DFT results

At the r²SCAN level, zinc-blende MgSe shows a shear modulus (Hill average) of 17.96 GPa, a Young's modulus (Hill average) of 48.15 GPa, an elastic constant C11 of 63.83 GPa, an elastic constant C12 of 43.70 GPa, an elastic constant C44 of 26.45 GPa and a Poisson's ratio (Hill average) of 0.341.
According to GGA-PBEsol, In₆N₅As (P31m) has a shear modulus (Hill average) of 45.12 GPa, a Young's modulus (Hill average) of 119.7 GPa, an elastic constant C11 of 178.4 GPa, an elastic constant C12 of 88.25 GPa, an elastic constant C13 of 75.53 GPa and an elastic constant C33 of 199.7 GPa.
According to PET-MAD-S 1.6 (machine-learned potential), Ge₂Sn₂Si₃C (Amm2) has a shear modulus (Hill average) of 42.72 GPa, a Young's modulus (Hill average) of 107.8 GPa, a highest zone-centre vibration of the computed cell of 551.9 cm⁻¹, a Poisson's ratio (Hill average) of 0.261, a Vickers hardness (empirical estimate) of 6.451 GPa and a longitudinal speed of sound in a polycrystal of 5.339 km/s.
At the Stillinger-Weber (force field) level, ZnHg₄Se₅ (I4̄m2) shows a shear modulus (Hill average) of 19.89 GPa, a Young's modulus (Hill average) of 53.17 GPa, an elastic constant C11 of 85.97 GPa, an elastic constant C12 of 34.53 GPa, an elastic constant C13 of 43.08 GPa and an elastic constant C33 of 74.14 GPa.